Crystal & Space group & System & Method & Remark & Result & observed \\
\hline
orthorhombic N6 Ti3 W1 & Fdd2, no. 43 & - & r²SCAN & - & calculated direct band gap 0.35 eV & - \\
Tm2Te5O13 & P-1 & - & r2SCAN+rVV10 & - & C$_{11}$ 156 GPa; C$_{12}$ 27.3 GPa; C$_{13}$ 19.0 GPa; C$_{22}$ 105 GPa; C$_{23}$ 19.1 GPa; C$_{33}$ 86.5 GPa & - \\
MgCdSnSe2S & Cm & - & LDA & doubtful: it includes the strain energy of another functional's geometry & energy relative to the composition-weighted average of MgCdSnS$_3$ and MgCdSnSe$_3$ in their P3m1 forms 5.213 meV/atom & - \\
In2Mo2O7(SeO3)2·H2O & C2/c & - & r²SCAN & - & main component V$_{zz}$ of the EFG tensor at Se -35.5 ×10²¹ V/m²; asymmetry parameter of the electric field gradient at Se 0.04 & - \\
hexagonal tungsten trioxide & P6/mmm, no. 191 & - & r²SCAN & - & C$_{11}$ 406 GPa; C$_{12}$ 96.3 GPa; C$_{13}$ 35.6 GPa; C$_{33}$ 614 GPa; C$_{44}$ 64.8 GPa & - \\
monoclinic Ag3 Ca2 Pd2 & C2/m, no. 12 & - & r²SCAN & - & C$_{44}$ 34.3 GPa; C$_{55}$ 25.2 GPa; C$_{66}$ 29.8 GPa; C$_{15}$ 0.0 GPa; C$_{25}$ 16.5 GPa; C$_{35}$ -1.6 GPa & - \\
rhombohedral boron bismuthide (BBi) & R$\bar{3}$m, no. 166 & - & r2SCAN+rVV10 & - & V/N 22 Å3/atom & - \\
BiVO4 & Pbcn & interstitial H & r2SCAN with HSE06 band edges & - & full width at half maximum of the emission band at 300 K for hole capture at charge 0 0.64 eV & - \\
rhombohedral Cd1 In1 Sb1 Te1 & R3m, no. 160 & Mn at the In position (Mn$_\text{In}$) & r2SCAN+rVV10 with HSE06 band edges & - & E(0/-1) - E$_{VBM}$ 0.15 eV; E$_{CBM}$ - E(0/-1) 0.67 eV & - \\
TiNb5W2Al4 & I4mm & - & r²SCAN & - & D$_{calc}$ 8.219 g/cc; avg. NN distance r$_{NN}$ 2.788 Å; lattice parameter along the a axis 4.743 Å; unit cell dimension c 17.75 Å; average distance from Ti to its 8 nearest neighbors 2.794 Å; average distance from Nb to its 8 nearest neighbors 2.795 Å & - \\
orthorhombic sodium gallate (NaGaO$_2$) & Pna2$_1$, no. 33 & Na-on-Ga antisite (Na$_\text{Ga}$) & HSE06 & - & E(-1/-2) - E$_{VBM}$ 2.63 eV; E$_{CBM}$ - E(-1/-2) 2.03 eV & - \\
tetragonal Cd2 Mg1 Te4 Zn1 & I$\bar{4}$, no. 82 & F at the Te position (F$_\text{Te}$) & HSE06 & - & E(+1/-1) - E$_{VBM}$ 1.50 eV; E$_{CBM}$ - E(+1/-1) 0.64 eV & - \\
tetragonal Be1 Mg1 S4 Zn2 & I$\bar{4}$2m, no. 121 & - & HSE06 & - & strong optical absorption onset E$_{onset}$ at 10 μm⁻¹ 5.136 eV; reflectance R at λ = 589 nm 14.93 %; n(589 nm) 2.259; optical extinction coefficient at a wavelength of 589 nm 0.000; n(193 nm) 3.285; optical extinction coefficient at a wavelength of 193 nm 0.989 & - \\
Ba2SrAs2 & P-3m1 & -0.75% biaxial strain in the (0001) plane & LDA & - & softest optical mode frequency at q = 0 (negative if unstable) 70.30 1/cm & - \\
orthorhombic As3 Fe2 Ta1 & Amm2, no. 38 & - & r2SCAN+rVV10 & - & D$_{calc}$ 9.10 g/cc; energy relative to competing phases 83 meV/atom; cohesive energy (E$_{coh}$) 4.81 eV per atom; density of states at the Fermi energy 0.31 per eV per atom & - \\
tetragonal Al1 Cu2 Ta1 (110) & P4mm, no. 99 & 9.9-Å-thick slab & HISS & - & average DOS within approximately ±0.2 eV of the Fermi level 0.418 states/eV per atom & - \\
tetragonal Ru1 Si4 Zn1 & I4/mcm, no. 140 & - & r²SCAN & - & DOS at the Fermi level 0.067 per eV per atom & - \\
trigonal S4 Se2 Ti1 Zr2 & P3m1, no. 156 & uniaxial strain ∥ [11$\bar{2}$0]: +3% & HSE06+D3 & - & lattice parameter along the a axis 3.629 Å; unit cell dimension c 18.06 Å; D$_{calc}$ 4.091 g/cc; avg. NN distance r$_{NN}$ 2.530 Å; minimum first-shell distance around Se 2.653 Å; maximum first-shell bond length around selenium 2.685 Å & - \\
monoclinic Al9 Co2 & P2$_1$/c, no. 14 & - & r²SCAN & - & D$_{calc}$ 3.71 g/cc; energy relative to competing phases -17 meV/atom; cohesive energy (E$_{coh}$) 4.08 eV per atom; density of states at the Fermi energy 0.23 per eV per atom & density 3.572 g/cm³ (X-ray), cohesive energy 3.88 eV per atom (monoclinic, derived from measured formation enthalpy and elemental cohesive energies) \\
Ti4CSb2N & P-3m1 & - & PBEsol & - & V/N 14 Å3/atom & - \\
F-43m ZnS(111)B on Pnma ThS2(001), fit 2 & - & - & r2SCAN+rVV10 with HSE06 band edges & - & valence-band offset (film minus the substrate) -0.280 eV; conduction-band offset (film minus the substrate) 1.48 eV & - \\
hexagonal Al1 Mg2 Zn1 & P6$_3$/mmc, no. 194 & - & PET-OMat-S (machine-learned potential) & - & softest optical mode frequency at q = 0 (negative if unstable) 50.87 1/cm & - \\
tetragonal Ag1 In4 Ni1 & P4/mmm, no. 123 & - & HSE06 & - & bulk modulus B$_0$ 66 GPa & - \\
monoclinic Ga2 I4 In1 K1 & P2/m, no. 10 & - & r2SCAN+rVV10 & - & hole eff. mass (b direction) 0.26 m0; effective mass of holes in a direction inclined at 10° to [10$\bar{1}$] 0.27 m0; effective mass of holes in a direction inclined at 10° to [101] 0.29 m0 & - \\
Al$_2$O$_3$–SiO$_2$–Y$_2$O$_3$ glass (42.9 mol% Al$_2$O$_3$, 49.6 mol% SiO$_2$, 7.5 mol% Y$_2$O$_3$) & - & - & r2SCAN+rVV10 & a learned potential made the glass & κ$_{min}$ (Cahill-Pohl, 300 K) 1.2 W/mK; Cahill–Pohl κ$_{min}$ in the high-temperature limit 1.5 W/mK; P-wave velocity V$_P$ 6.74 km s⁻¹; transverse acoustic velocity 3.70 km s⁻¹ & - \\
orthorhombic Cl2 Nb1 Rb5 S4 & Amm2, no. 38 & - & r2SCAN+rVV10 shifted to the HSE06 gap & - & refractive index n (λ → ∞) 1.84; high-frequency relative permittivity 3.38; n(589 nm) 1.92; birefringence in the long-wavelength limit 0.011; Δn(589 nm) 0.011; Abbe's number 13 & - \\
Ba2Y2O5 & C2/m & interstitial H & r2SCAN with HSE06 band edges & - & E(+1/-1) - E$_{VBM}$ 3.00 eV; E$_{CBM}$ - E(+1/-1) 1.35 eV & - \\
orthorhombic B1 Rh2 & Fdd2, no. 43 & - & r²SCAN & - & Im ε$_{inter}$ at ħω = 0.5 eV 107; Im ε$_{inter}$ at ħω = 0.75 eV 63; Im ε$_{inter}$ at ħω = 1 eV 52; Im ε$_{inter}$ at ħω = 1.25 eV 41; Im ε$_{inter}$ at ħω = 1.5 eV 32; Im ε$_{inter}$ at ħω = 2 eV 22 & - \\
rock-salt AgBr & Fm-3m & - & MS2 & - & shear modulus of a randomly oriented polycrystal 8.89 GPa; Young's modulus (isotropic average) 25.0 GPa; ν (polycrystalline) 0.407; elastic stiffness constant C$_{11}$ 64.1 GPa; elastic stiffness constant C$_{12}$ 34.8 GPa; elastic stiffness constant C$_{13}$ 34.8 GPa & shear modulus 8.7 GPa (treated as isotropic solid), Young's modulus 24.7 GPa, Poisson's ratio 0.398 (rock salt, 298 K, Hill average of single-crystal constants, ultrasonic pulse), C11 56.3 GPa (bromyrite, single crystal, 299 K), C12 33 GPa (single crystal, 293 K, ultrasonic) \\
NbSb6O12 & R-3 & - & r²SCAN & - & average DOS within approximately ±0.4 eV of the Fermi level 0.307 states/eV per atom & - \\
SrPb2MnCl8 & P2/m & - & r2SCAN+U+rVV10 & - & energy above hull (E$_{hull}$) 73 meV/atom; D$_{calc}$ 4.01 g/cc; formation energy per atom including spin-orbit coupling -1.692 eV per atom & - \\
orthorhombic Ga1 P3 Sr3 & Cmce, no. 64 & n-type conduction & HSE06 + spin-orbit coupling & - & largest ratio of power factor to scattering time at 600 K 11 ×10¹⁰ W/(m K² s); largest ratio of power factor to scattering time at 900 K 19 ×10¹⁰ W/(m K² s) & - \\